When cubic Fe₂Zr₄N (space group Fd-3m, #227) is calculated with r2SCAN, the Zr 4d contribution to N(E_F) in states per eV per Zr atom is 0.62, the Fe 3d contribution to N(E_F) in states per eV per Fe atom is 0.84 and the N 2p contribution to N(E_F) in states per eV per N atom is 0.063.

We ran PBEsol+DMFT on trigonal LiNi₂ (space group P-3m1, #164) and found that its largest paramagnetic-state d-shell local moment at long times is 0.288 μB, its largest unscreened (instantaneous) d-shell local moment is 1.007 μB and its effective mass enhancement is 2.315.

When monoclinic InPd₂Mg₈ (space group C2/m, #12) is calculated with r2SCAN, the density of states at the Fermi energy is 0.28 per eV per atom.

We ran r2SCAN on monoclinic Pt₂Sc₆C (space group P2₁/c, #14) and found that its theoretical band-gap energy (incl. SOC) is 0.00 eV.

We ran r2SCAN on tetragonal GaCuSr₂O₃S (space group P4/nmm, #129) and found that its electron–LO-phonon coupling constant α_e is 1.32, its electron polaron binding energy is 66 meV, its electron polaron mass is 0.39 m_0 and its mean polar LO phonon energy is 49 meV.

When rhombohedral Cd₅SSe₃Te (space group R3m, #160) is calculated with HSE12s, the theoretical smallest valence-to-conduction band gap at the same k-point is 0.849 eV and the hole eff. mass (directional harmonic avg.) is 0.331 m_0.

When tetragonal Ir₂VTa (space group P4/mmm, #123) is calculated with r2SCAN, the colour parameter L* is 77, the a* (CIELAB colour) is -1, the CIELAB b* (+ yellow, − blue) is -5 and the CIELAB chroma C* is 5.

We ran r2SCAN on orthorhombic RhPSe (space group Pbca, #61) and found that its volume is 16.8 Å^3/atom.

When orthorhombic Ru₅Rh (space group Cmmm, #65) is calculated with HSE06, the theoretical energy band gap is 0.00 eV.

We ran r2SCAN+SOC on HfFeSb (space group P-62m) and found that its orbital moment μ_L of Hf for spins parallel to the c axis is -0.001 μB, its orbital moment μ_L of Fe for spins parallel to the c axis is 0.110 μB, its μ_orb of Hf (spins ∥ b) is 0.002 μB and its μ_orb of Fe (spins ∥ b) is 0.106 μB.

We ran r2SCAN on orthorhombic Ga₃NiLa₄ (space group Pmm2, #25) and found that its volume is 26.4 Å^3/atom.

We ran r2SCAN+U on hexagonal Mn₃Mg₂O₈ (space group P6₃mc, #186) and found that its site-projected magnetic moment of Mn is 2.61 μB.